r²SCAN + SOC run on Ruddlesden-Popper Ba₄Zr₃S₁₀ in I4/mmm (remark: The undoped crystal's own electrons and holes change the coefficient by 10 μV/K or more up to 10¹⁸ per cm³ at 600 K and up to 10¹⁹ at 900 K, and the second set's often at heavier doping and lower temperature too. Those values, of which some even have their sign reversed, hang on the gap, and on giving electrons and holes the same relaxation time. r2SCAN usually makes a gap too narrow. HSE06 gives these bands a gap of 1.18 eV) finished: undoped Seebeck coefficient (a, 600 K) = -504 μV/K, undoped Seebeck coefficient (a, 900 K) = -337 μV/K
r²SCAN + SOC run on Cd₂ZnTe₃ in Cc finished: undoped Seebeck coefficient (600 K) = -636 μV/K, undoped Seebeck coefficient (900 K) = -412 μV/K
HSE06 + SOC run on CaGeSe2 in Pm finished: undoped Seebeck coefficient (best conducting, 600 K) = -85 μV/K, undoped Seebeck coefficient (best conducting, 900 K) = -74 μV/K, undoped Seebeck coefficient (second, 600 K) = -148 μV/K, undoped Seebeck coefficient (second, 900 K) = -90 μV/K, undoped Seebeck coefficient (third, 600 K) = 206 μV/K, undoped Seebeck coefficient (third, 900 K) = 84 μV/K
HSE06 + SOC run on Ba4AsPO in Cmcm finished: undoped Seebeck coefficient (a, 600 K) = -312 μV/K, undoped Seebeck coefficient (a, 900 K) = -319 μV/K, undoped Seebeck coefficient (b, 600 K) = -576 μV/K, undoped Seebeck coefficient (b, 900 K) = -437 μV/K, undoped Seebeck coefficient (c, 600 K) = -322 μV/K, undoped Seebeck coefficient (c, 900 K) = -319 μV/K
r²SCAN + SOC run on GaAs in P4₂/mnm (remark: The undoped crystal's own electrons and holes change the coefficient by 10 μV/K or more up to 10¹⁸ per cm³ at 900 K, and the second set's often at heavier doping and lower temperature too. Those values hang on the gap, and on giving electrons and holes the same relaxation time. r2SCAN usually makes a gap too narrow. HSE06 gives these bands a gap of 1.24 eV) finished: undoped Seebeck coefficient (600 K) = -399 μV/K, undoped Seebeck coefficient (900 K) = -293 μV/K
r²SCAN + SOC run on Sc4Se5S in C2/m (remark: The undoped crystal's own electrons and holes change the coefficient by 10 μV/K or more up to 10²⁰ per cm³ at 300 K, up to 10²⁰ at 600 K and up to 10²¹ at 900 K, and the second set's often at heavier doping and lower temperature too. Those values, of which some even have their sign reversed, hang on the overlap, and on giving electrons and holes the same relaxation time. r2SCAN can close a real gap. HSE06 gives these bands a gap of 0.40 eV) finished: undoped Seebeck coefficient (third, 300 K) = 151 μV/K, undoped Seebeck coefficient (third, 600 K) = 198 μV/K, undoped Seebeck coefficient (third, 900 K) = 210 μV/K
HSE06 + SOC run on bulk Janus 3R-MoSeS finished: undoped Seebeck coefficient (a, 900 K) = -82 μV/K, undoped Seebeck coefficient (c, 900 K) = -80 μV/K
r²SCAN + SOC run on Sn₃Se₂S₂ in C2/m (remark: The undoped crystal's own electrons and holes change the coefficient by 10 μV/K or more up to 10¹⁸ per cm³ at 600 K and up to 10¹⁹ at 900 K, and the second set's often at heavier doping and lower temperature too. Those values, of which some even have their sign reversed, hang on the gap, and on giving electrons and holes the same relaxation time. r2SCAN usually makes a gap too narrow. HSE06 gives these bands a gap of 0.94 eV) finished: undoped Seebeck coefficient (best conducting, 300 K) = -850 μV/K, undoped Seebeck coefficient (best conducting, 600 K) = -437 μV/K, undoped Seebeck coefficient (best conducting, 900 K) = -293 μV/K, undoped Seebeck coefficient (second, 300 K) = -565 μV/K, undoped Seebeck coefficient (second, 600 K) = -334 μV/K, undoped Seebeck coefficient (second, 900 K) = -279 μV/K
HSE06 + SOC run on CaRh₂Si₂ in I4/mmm finished: undoped Seebeck coefficient (a, 300 K) = 1 μV/K, undoped Seebeck coefficient (a, 600 K) = 1 μV/K, undoped Seebeck coefficient (a, 900 K) = 2 μV/K, undoped Seebeck coefficient (c, 300 K) = 1 μV/K, undoped Seebeck coefficient (c, 600 K) = 2 μV/K, undoped Seebeck coefficient (c, 900 K) = 3 μV/K
r²SCAN + SOC run on Na3As-type Na₃P (remark: The undoped crystal's own electrons and holes change the coefficient by 10 μV/K or more up to 10¹⁸ per cm³ at 900 K, and the second set's often at heavier doping and lower temperature too. Those values hang on the gap, and on giving electrons and holes the same relaxation time. r2SCAN usually makes a gap too narrow. HSE06 gives these bands a gap of 1.08 eV) finished: undoped Seebeck coefficient (a, 600 K) = -619 μV/K, undoped Seebeck coefficient (a, 900 K) = -388 μV/K, undoped Seebeck coefficient (c, 600 K) = -770 μV/K, undoped Seebeck coefficient (c, 900 K) = -511 μV/K
r²SCAN + SOC run on InSb₂S₄F in C2/m finished: undoped Seebeck coefficient (900 K) = -467 μV/K
r²SCAN + SOC run on SrNb2O4 in Pbcm finished: undoped Seebeck coefficient (a, 900 K) = 203 μV/K, undoped Seebeck coefficient (c, 900 K) = 134 μV/K
HSE06 + SOC run on MoTe₂ in P6̄m2 finished: undoped Seebeck coefficient (a, 600 K) = -98 μV/K, undoped Seebeck coefficient (a, 900 K) = -54 μV/K
r²SCAN + SOC run on SrYAgS₃ in C2/m finished: undoped Seebeck coefficient (600 K) = -212 μV/K, undoped Seebeck coefficient (900 K) = -186 μV/K
r²SCAN + SOC run on HgSnS in P2₁/m (remark: The undoped crystal's own electrons and holes change the coefficient by 10 μV/K or more up to 10²⁰ per cm³ at 300 K, up to 10²⁰ at 600 K and up to 10²⁰ at 900 K, and the second set's often at heavier doping and lower temperature too. Those values hang on the overlap, and on giving electrons and holes the same relaxation time. r2SCAN can close a real gap. HSE06 gives these bands no gap) finished: undoped Seebeck coefficient (300 K) = 49 μV/K, undoped Seebeck coefficient (600 K) = 48 μV/K, undoped Seebeck coefficient (900 K) = 27 μV/K
r²SCAN + SOC run on KP in P2₁2₁2₁ finished: undoped Seebeck coefficient (900 K) = -351 μV/K
r²SCAN + SOC run on Nb2Rh2InSb in I-42d (remark: The undoped crystal's own electrons and holes change the coefficient by 10 μV/K or more up to 10¹⁸ per cm³ at 600 K and up to 10¹⁹ at 900 K, and the second set's often at heavier doping and lower temperature too. Those values hang on the gap, and on giving electrons and holes the same relaxation time. HSE06 gives these bands a gap of 0.82 eV) finished: undoped Seebeck coefficient (a, 300 K) = -27 μV/K, undoped Seebeck coefficient (a, 600 K) = 11 μV/K, undoped Seebeck coefficient (a, 900 K) = 13 μV/K, undoped Seebeck coefficient (c, 300 K) = -449 μV/K, undoped Seebeck coefficient (c, 600 K) = -336 μV/K, undoped Seebeck coefficient (c, 900 K) = -254 μV/K
r²SCAN + SOC run on As₂Te₅ in C2/m (remark: The undoped crystal's own electrons and holes change the coefficient by 10 μV/K or more up to 10²⁰ per cm³ at 300 K, up to 10²⁰ at 600 K and up to 10²¹ at 900 K, and the second set's often at heavier doping and lower temperature too. Those values, of which some even have their sign reversed, hang on the overlap, and on giving electrons and holes the same relaxation time. r2SCAN can close a real gap. HSE06 gives these bands no gap) finished: undoped Seebeck coefficient (third, 300 K) = 20 μV/K, undoped Seebeck coefficient (third, 600 K) = 35 μV/K, undoped Seebeck coefficient (third, 900 K) = 35 μV/K
HSE06 + SOC run on Cu₃AsSeS₃ in Cm finished: undoped Seebeck coefficient (third, 300 K) = -70 μV/K, undoped Seebeck coefficient (third, 600 K) = 96 μV/K, undoped Seebeck coefficient (third, 900 K) = 143 μV/K
r²SCAN + SOC run on In₂GeSe₄ in C2/m (remark: The undoped crystal's own electrons and holes change the coefficient by 10 μV/K or more up to 10¹⁹ per cm³ at 600 K and up to 10²⁰ at 900 K, and the second set's often at heavier doping and lower temperature too. Those values, of which some even have their sign reversed, hang on the gap, and on giving electrons and holes the same relaxation time. r2SCAN usually makes a gap too narrow. HSE06 gives these bands a gap of 0.56 eV) finished: undoped Seebeck coefficient (300 K) = -106 μV/K, undoped Seebeck coefficient (600 K) = -48 μV/K, undoped Seebeck coefficient (900 K) = -33 μV/K
r²SCAN + SOC run on SnSe₃ in P2₁/m (remark: The undoped crystal's own electrons and holes change the coefficient by 10 μV/K or more up to 10²⁰ per cm³ at 300 K, up to 10²⁰ at 600 K and up to 10²¹ at 900 K, and the second set's often at heavier doping and lower temperature too. Those values hang on the overlap, and on giving electrons and holes the same relaxation time. r2SCAN can close a real gap. HSE06 gives these bands no gap) finished: undoped Seebeck coefficient (third, 900 K) = -31 μV/K
r²SCAN + SOC run on Hg₄Te₂SeS in I4̄2m (remark: The undoped crystal's own electrons and holes change the coefficient by 10 μV/K or more up to 10¹⁹ per cm³ at 300 K, up to 10²⁰ at 600 K and up to 10²⁰ at 900 K, and the second set's often at heavier doping and lower temperature too. Those values, of which some even have their sign reversed, hang on the gap, and on giving electrons and holes the same relaxation time. r2SCAN usually makes a gap too narrow. HSE06 gives these bands no gap) finished: undoped Seebeck coefficient (300 K) = -50 μV/K, undoped Seebeck coefficient (600 K) = -46 μV/K, undoped Seebeck coefficient (900 K) = -40 μV/K
HSE06 hybrid DFT run on ErAgGe in P6̄2m finished: undoped Seebeck coefficient (a, 300 K) = -19 μV/K, undoped Seebeck coefficient (a, 600 K) = -7 μV/K, undoped Seebeck coefficient (a, 900 K) = 7 μV/K, undoped Seebeck coefficient (c, 300 K) = -19 μV/K, undoped Seebeck coefficient (c, 600 K) = -23 μV/K, undoped Seebeck coefficient (c, 900 K) = -21 μV/K
HSE06 + SOC run on Ag₃SbO₄ in P4₁22 finished: undoped Seebeck coefficient (600 K) = -715 μV/K, undoped Seebeck coefficient (900 K) = -513 μV/K
r²SCAN + SOC run on SnSbBS₄ in P2₁ finished: undoped Seebeck coefficient (best conducting, 900 K) = -760 μV/K, undoped Seebeck coefficient (second, 900 K) = 81 μV/K, undoped Seebeck coefficient (third, 900 K) = -474 μV/K
r²SCAN + SOC run on BaBi₂Se₄ in Cmcm (remark: The undoped crystal's own electrons and holes change the coefficient by 10 μV/K or more up to 10¹⁹ per cm³ at 600 K and up to 10²⁰ at 900 K, and the second set's often at heavier doping and lower temperature too. Those values, of which some even have their sign reversed, hang on the gap, and on giving electrons and holes the same relaxation time. r2SCAN usually makes a gap too narrow. HSE06 gives these bands a gap of 0.38 eV) finished: undoped Seebeck coefficient (300 K) = -252 μV/K, undoped Seebeck coefficient (600 K) = -147 μV/K, undoped Seebeck coefficient (900 K) = -122 μV/K
r²SCAN + SOC run on TeS₂ in C2 finished: undoped Seebeck coefficient (600 K) = 388 μV/K, undoped Seebeck coefficient (900 K) = 245 μV/K
HSE06 + SOC run on Ba₂BiO₄ in P1 finished: undoped Seebeck coefficient (third, 300 K) = -320 μV/K, undoped Seebeck coefficient (third, 600 K) = -30 μV/K, undoped Seebeck coefficient (third, 900 K) = 74 μV/K
r²SCAN + SOC run on CuScS₂ in P3m1 (remark: The undoped crystal's own electrons and holes change the coefficient by 10 μV/K or more up to 10¹⁸ per cm³ at 900 K, and the second set's often at heavier doping and lower temperature too. Those values hang on the gap, and on giving electrons and holes the same relaxation time. r2SCAN usually makes a gap too narrow. HSE06 gives these bands a gap of 1.89 eV) finished: undoped Seebeck coefficient (600 K) = -47 μV/K, undoped Seebeck coefficient (900 K) = -2 μV/K
HSE06 + SOC run on Cu₂HgSiTe₃Se in Cm finished: undoped Seebeck coefficient (300 K) = -240 μV/K, undoped Seebeck coefficient (600 K) = -201 μV/K, undoped Seebeck coefficient (900 K) = -167 μV/K
r²SCAN + SOC run on BaCa₂Sb₂ in P3̄m1 (remark: The undoped crystal's own electrons and holes change the coefficient by 10 μV/K or more up to 10¹⁸ per cm³ at 900 K, and the second set's often at heavier doping and lower temperature too. Those values hang on the gap, and on giving electrons and holes the same relaxation time. r2SCAN usually makes a gap too narrow. HSE06 gives these bands a gap of 1.62 eV) finished: undoped Seebeck coefficient (a, 900 K) = -636 μV/K, undoped Seebeck coefficient (c, 900 K) = -374 μV/K
r²SCAN + SOC run on ThSiS in I4/mmm (remark: The undoped crystal's own electrons and holes change the coefficient by 10 μV/K or more up to 10²¹ per cm³ at 300 K, up to 10²¹ at 600 K and up to 10²¹ at 900 K, and the second set's often at heavier doping and lower temperature too. Those values hang on the overlap, and on giving electrons and holes the same relaxation time. r2SCAN can close a real gap. HSE06 gives these bands no gap) finished: undoped Seebeck coefficient (a, 300 K) = 53 μV/K, undoped Seebeck coefficient (a, 600 K) = 63 μV/K, undoped Seebeck coefficient (a, 900 K) = 49 μV/K, undoped Seebeck coefficient (c, 900 K) = -23 μV/K